{"formula": "Ti₂CdN", "sg": "Cmcm, orthorhombic", "xc": "r2SCAN meta-GGA", "lowest optical phonon at the zone centre (negative if imaginary) [cm⁻¹]": 45.29}
{"formula": "double perovskite NaLa₂TaO₆", "case": "[010]–[100] shear strain: +2.25%", "xc": "DFT (PBEsol)", "lowest optical phonon at the zone centre (negative if imaginary) [cm⁻¹]": 57.15}